Formula	Space group	Functional	Absorption of a small sphere in water (400 to 700 nm) [μm²/μm³]	Absorption of a small sphere in water (700 to 1350 nm) [μm²/μm³]
Ca3PdN	Pm-3m	r2SCAN	17	16
Hf3InB	Pm-3m, cubic	r2SCAN	6.6	2.5
TiV3W4	Pmmm	r2SCAN	11	5.1
BaPtBiAs	Cmcm, orthorhombic	r²SCAN+rVV10	18	7.5
La6CoRu2Au	R3, rhombohedral	r2SCAN	14	4.5
TaNiP8	P-31c, trigonal	r2SCAN	13	4.8
TiRh6Ir	Fm-3m, cubic	r2SCAN	7.7	2.0
Mg3Au4Al2	C2/m	r2SCAN	14	3.1
TiCo4Si2	P4_2/mnm, tetragonal	r2SCAN	14	4.0
La2PdGa3	P6_3/mmc, hexagonal	r2SCAN	13	4.5
MnZn2	P6/mmm, hexagonal	r2SCAN	13	4.9
Zr4RhSi	I422, tetragonal	r2SCAN	16	3.7
PdCu2Ag	Cmmm, orthorhombic	r2SCAN	22	4.4
Ta3Ru2Pt	Cmmm	r2SCAN	9.7	5.1
ZrPd8Zn2	C2/m, monoclinic	r2SCAN	13	4.4
Y4PtAg3	Pmm2, orthorhombic	r2SCAN	30	5.7
Ca2Ni3	Cmce	r2SCAN	18	5.0
Pd4AuSn	C2/m, monoclinic	r2SCAN	21	4.7
Pt5SiAs	P4/mmm, tetragonal	r2SCAN	11	2.8
Sc4PdGa12	Im-3m, cubic	r2SCAN	12	3.6
Hf4GaC2Bi	P-6m2, hexagonal	r2SCAN	18	5.2
La2Cu3ZnGe4	P-4m2, tetragonal	r2SCAN	13	6.8
Ag3Zn4	Immm, orthorhombic	r2SCAN	16	2.1
Pd3SnTe	Pmc2_1, orthorhombic	r2SCAN	22	4.9
Ba2Rh2In3	C2/m	r2SCAN	19	6.7
Cr3Ga	Fm-3m, cubic	r2SCAN	9.7	4.5
ZrMo3	P4/mmm	r2SCAN	11	3.8
Ba2Sn3Bi4	P-1, triclinic	r²SCAN+rVV10	17	6.4
Y2AgIn	Fm-3m, cubic	r2SCAN	18	6.2
Sc3MgPd4	R-3m, rhombohedral	r2SCAN	33	4.8
Hf4ZnInC2	P-6m2	r2SCAN	17	6.3
La2Mg6Si3	P-62m, hexagonal	r2SCAN	12	3.1